Computed values

Ni₄Pd₅Ag [P4/mmm]
functional: DFT-r2SCAN
imaginary part of the dielectric constant due to interband transitions at 3 eV: 9.8
imaginary part of the dielectric constant due to interband transitions at 5 eV: 4.7

Ca2PtIn6 [P-3m1]
functional: DFT-r2SCAN
imaginary part of the dielectric constant due to interband transitions at 0.5 eV: 92
imaginary part of the dielectric constant due to interband transitions at 0.75 eV: 64
imaginary part of the dielectric constant due to interband transitions at 1 eV: 56
imaginary part of the dielectric constant due to interband transitions at 1.25 eV: 41
imaginary part of the dielectric constant due to interband transitions at 1.5 eV: 26
imaginary part of the dielectric constant due to interband transitions at 2 eV: 14